Q: What does HSE give for Zn2GaO2N (space group R3m)?
A: The net moment is 0.00 μB/atom.

Q: What does r²SCAN give for Y2IrO6 (space group P42/mnm)?
A: The net moment is 0.00 μB/atom.

Q: What does r²SCAN give for TaCoIr2 (space group P4/mmm)?
A: The net moment is 0.00 μB/atom.

Q: What does r²SCAN give for marcasite lithium superoxide?
A: The net moment is 0.00 μB/atom.